First-principles data

Crystal; Symmetry; Case; Theory; Result
Ba2B2O5; P21/c; -; r2SCAN; "CV,m at 50 K 42.3 J/(mol K); CV,m at 100 K 86.4 J/(mol K); CV,m at 200 K 127.8 J/(mol K); CV,m at 298 K 152.1 J/(mol K); CV,m at 600 K 192.6 J/(mol K); CV,m at 1000 K 210.6 J/(mol K)"
In5Pt2Y4; P2/m; -; r2SCAN; "energy above the hull (EAH) 61 meV per atom; crystal binding energy relative to isolated atoms 4.48 eV atom⁻¹; total DOS at the Fermi energy 0.56 per eV per atom; Sommerfeld parameter γ from the bare DOS at EF 14.5 mJ/(mol K²); crystal density 8.16 g/cm³; ΔEf with SOC -0.850 eV atom⁻¹"
InRhZr2; P4/mmm; -; r2SCAN; "energy above the hull (EAH) 96 meV per atom; crystal binding energy relative to isolated atoms 5.38 eV atom⁻¹; total DOS at the Fermi energy 0.73 per eV per atom; Sommerfeld parameter γ from the bare DOS at EF 6.92 mJ/(mol K²); crystal density 8.38 g/cm³"
Co2Y2LaB2O3; I4/mmm; (001) in-plane biaxial strain of +1%, no out-of-plane cell relaxation; PBEsol+DMFT; coefficient of the T-linear term in the electronic heat capacity 8.15 mJ/(mol K²)
Co4MgCa; F-43m; +0.75% strain applied along the [001] axis; PBEsol+DMFT; coefficient of the T-linear term in the electronic heat capacity 126.72 mJ/(mol K²)
NiGeSbO6; P-31c; -; r²SCAN+U; "CV,m at 50 K 18.9 J/(mol K); CV,m at 100 K 59.4 J/(mol K); CV,m at 200 K 126.9 J/(mol K); CV,m at 298 K 165.6 J/(mol K); CV,m at 600 K 206.1 J/(mol K); CV,m at 1000 K 217.8 J/(mol K)"
Sn2SbTe; I41/amd; -; r²SCAN+rVV10; "energy above the hull (EAH) 24 meV per atom; crystal binding energy relative to isolated atoms 3.18 eV atom⁻¹; total DOS at the Fermi energy 0.37 per eV per atom; Sommerfeld parameter γ from the bare DOS at EF 3.48 mJ/(mol K²); crystal density 6.79 g/cm³; ΔEf with SOC -0.117 eV atom⁻¹"
Pd6ZnSb2; P-62m; -; r2SCAN; "energy above the hull (EAH) 25 meV per atom; crystal binding energy relative to isolated atoms 3.92 eV atom⁻¹; total DOS at the Fermi energy 0.30 per eV per atom; Sommerfeld parameter γ from the bare DOS at EF 6.48 mJ/(mol K²); crystal density 10.64 g/cm³; ΔEf with SOC -0.450 eV atom⁻¹"
TiBe; Pm-3m; -; a learned potential, harmonic, at constant volume, without any electrons' part, on a structure that the potential relaxed and DFT didn't; harmonic heat capacity at 298 K by a learned potential 39.2 J/(mol K)
AuPd3; I4/mmm; -2.25% isotropic strain within the (100) plane; PBEsol+DMFT; coefficient of the T-linear term in the electronic heat capacity 14.928 mJ/(mol K²)
ordered Hf0.5Ti0.5Au; C2/m; +1.2% strain applied along the [100] axis; PBEsol+DMFT; coefficient of the T-linear term in the electronic heat capacity 13.334 mJ/(mol K²)
Rh3Ta; P63/mmc; (0001) surface, 8.8 Å thin film; PBEsol+DMFT; coefficient of the T-linear term in the electronic heat capacity 17.124 mJ/(mol K²)
Mn2AgCl6; P-31m; -; r²SCAN+U; "energy above the hull (EAH) 13 meV per atom; total DOS at the Fermi energy 0.50 per eV per atom; Sommerfeld parameter γ from the bare DOS at EF 10.62 mJ/(mol K²); crystal density 3.53 g/cm³"
In5PtCo4; P4/mmm; -; r2SCAN; "energy above the hull (EAH) 237 meV per atom; crystal binding energy relative to isolated atoms 3.61 eV atom⁻¹; total DOS at the Fermi energy 0.44 per eV per atom; Sommerfeld parameter γ from the bare DOS at EF 10.4 mJ/(mol K²); crystal density 10.57 g/cm³; ΔEf with SOC 0.055 eV atom⁻¹"
SnZrO4; P2/c; -; r²SCAN, harmonic, at constant volume; lattice specific heat at 298 K in the harmonic approximation (r2SCAN) 112.8 J/(mol K)
Pt7Rh; Fm-3m; -; r2SCAN; "energy above the hull (EAH) 9 meV per atom; crystal binding energy relative to isolated atoms 5.65 eV atom⁻¹; total DOS at the Fermi energy 1.40 per eV per atom; Sommerfeld parameter γ from the bare DOS at EF 26.32 mJ/(mol K²); crystal density 20.13 g/cm³; spin-orbit-corrected cohesive energy E_coh 5.16 eV atom⁻¹"